Calculated properties

Within r2SCAN+D3(BJ), TaSn3S4Te4 (Pm) is found to have a ρ of 5.440 g/cc, an average nearest-neighbor distance ⟨dNN⟩ of 2.628 Å, a lattice constant a of 6.685 Å, a lattice parameter b of 3.737 Å, a length of lattice vector c of 14.37 Å and a conventional unit cell angle β of 90.56 degrees.

Within r2SCAN+U+rVV10, rhombohedral CuLiO₂ (R3̄m) is found to have a ρ of 5.03 g/cc and a signed distance to the hull of all other phases (positive above) of -36 meV/atom.

Within r2SCAN+U, monoclinic WNiSr₂O₆ (P2₁/c) is found to have a ρ of 6.94 g/cc and a signed distance to the hull of all other phases (positive above) of -33 meV/atom. Measurements on WNiSr2O6 (tetragonal double perovskite, I4/m) find a density of 6.97 g/cm³ (powder, nanostructure, 292 K, X-ray density, nanocrystalline, 49 nm crystallites, XRD Rietveld refinement).

cubic TiHfAlKO₆ (F4̄3m) was studied in DFT (r2SCAN), where its ρ equals 5.173 g/cc, its average nearest-neighbor distance ⟨dNN⟩ equals 2.113 Å, its lattice constant a equals 7.930 Å and its average distance from the Al site to its 12 nearest neighbors equals 2.804 Å.

SrZrO3 (Cmcm) was studied in r2SCAN+rVV10, where its ρ equals 5.46 g/cc, its signed distance to the hull of all other phases (positive above) equals 7 meV/atom and its cohesive energy equals 6.94 eV/atom. In the lab, SrZrO3 (Pnma) shows a density of 5.48 g/cm³.

Within DFT (r2SCAN), PuGa3 (P63/mmc) is found to have a ρ of 9.65 g/cc. When it is measured, the density is 9.48 g/cm³ (Ni3Sn type, X-ray).

Within r2SCAN+rVV10, amorphous 55.9HfO₂–32.4SiO₂–11.7La₂O₃ (mol%) (remark: a learned potential made the glass) is found to have a mass density of 6.71 g/cc.

trigonal Al₂Au₂Ni₂ZrHf (P3m1) (superlattice, 3/3 stacking) was studied in DFT (r2SCAN), where its ρ equals 10.61 g/cc, its average nearest-neighbor distance ⟨dNN⟩ equals 2.550 Å, its lattice constant a equals 4.247 Å, its length of lattice vector c equals 25.09 Å, its mean shortest distance from Zr to any other atom equals 2.542 Å and its mean shortest distance from Hf to any other atom equals 2.511 Å.

Within DFT (r2SCAN), cubic InPdY₄ (F4̄3m) is found to have a ρ of 5.84 g/cc.

amorphous Sb₂₀Se₈₀ was studied in r2SCAN+rVV10, where its mass density equals 4.779 g/cc and its average bond length equals 2.531 Å.

amorphous La56Sr19Zr17Ti8 oxide was studied in r2SCAN+rVV10 (remark: a learned potential made the glass), where its mass density equals 5.64 g/cc.

Within DFT (r2SCAN), orthorhombic MoNb₂Ta₄ (Cmmm) is found to have a ρ of 13.17 g/cc, an average nearest-neighbor distance ⟨dNN⟩ of 2.688 Å, a lattice constant a of 5.226 Å, a lattice parameter b of 8.905 Å, a length of lattice vector c of 5.448 Å and an average bond length from Nb to its 4 closest atoms of 2.597 Å.